{"compound": "ErOH", "space_group": "F-43m", "method": "PBEsol", "remark": "another spin order may be lower", "magnetic moment per formula unit [μB]": 3.0}
{"compound": "RbOsF6", "space_group": "R-3", "method": "PBEsol", "remark": "other calculations of this phase find no net moment", "magnetic moment [μB/formula unit]": 3.00}
{"compound": "YMn8Fe4", "space_group": "Cm", "method": "r2SCAN", "magnetic moment [μB per formula unit]": 1.41}
{"compound": "Hf3MnBe5", "space_group": "P-62m", "method": "r2SCAN", "net magnetic moment [μB per formula unit]": 0.00}
{"compound": "Th3ZrS4", "space_group": "Cmmm", "method": "r2SCAN", "magnetic moment [μB per formula unit]": 0.00}
{"compound": "Ba4Ru3O10", "space_group": "Cmce", "method": "vdW-DF3-opt2", "remark": "in its own antiferromagnetic order", "magnetic moment [μB per formula unit]": 0.00}
{"compound": "Cu2Ga2TaSe5", "space_group": "P-1", "method": "r²SCAN+rVV10", "total spin moment per formula unit [μB]": 0.00}
{"compound": "Cu3Si", "space_group": "I4/mmm", "method": "PBEsol", "net moment m per formula unit [Bohr magnetons]": 0.00}
{"compound": "MnPd2", "space_group": "C2/m", "method": "r2SCAN", "remark": "not the ground state", "magnetic moment [μB/formula unit]": 4.69}
{"compound": "Ba16LaCu7TaTe7O48", "space_group": "P2/m", "method": "r²SCAN+U", "remark": "the magnetic order is undecided", "total magnetic moment [μB/formula unit]": 1.00}
{"compound": "SrLaCoFeO6", "space_group": "R3", "method": "r2SCAN", "remark": "the magnetic order is undecided", "magnetic moment [μB per formula unit]": 5.95}
{"compound": "RbNdTa2O6", "space_group": "P-62c", "method": "r2SCAN", "remark": "4f moments left out", "M_tot [μB per formula unit]": 0.00}
{"compound": "MoSn2S6", "space_group": "C2/m", "method": "rev-vdW-DF2", "remark": "another spin order may be lower", "net moment [μB/formula unit]": 0.71}
{"compound": "EuCoO3 perovskite", "method": "HLE17", "net magnetic moment [μB/formula unit]": 8.00}
{"compound": "BaPbMnZn2As2O2", "space_group": "I4mm", "method": "HSE06", "remark": "doubtful: the k-mesh, or the interpolation on it, may be too coarse; another spin order may be lower", "total spin moment per formula unit [μB]": 5.00}
{"compound": "Eu4Cu2S5", "space_group": "P-3m1", "method": "PBE", "total spin moment [μB/formula unit]": 27.95}
{"compound": "La6Rh5", "space_group": "P-31c", "method": "r2SCAN", "magnetic moment [μB per formula unit]": 0.00}
{"compound": "PdAu2In3", "space_group": "Cmcm", "method": "r2SCAN", "net magnetic moment [μB/formula unit]": 0.00}
{"compound": "La4Se", "space_group": "P4/nmm", "method": "r²SCAN+rVV10", "net moment m per formula unit [Bohr magnetons]": 0.00}
{"compound": "La10ZnSi5", "space_group": "Fmm2", "method": "r2SCAN", "magnetic moment [μB per formula unit]": 1.04}
{"compound": "NiTiO3", "space_group": "R3c", "method": "r2SCAN", "remark": "not the ground state", "total magnetic moment [μB/formula unit]": 2.0}
{"compound": "V3(PO4)2", "space_group": "Cmce", "method": "r²SCAN+U", "net moment per formula unit [μB]": 0.00}
{"compound": "LiAl(CN2)2", "space_group": "P2/m", "method": "r²SCAN+rVV10", "total magnetic moment per formula unit [μB]": 0.00}
{"compound": "Ba2Pd", "space_group": "R-3m", "method": "r²SCAN+rVV10", "magnetic moment per formula unit [μB]": 0.00}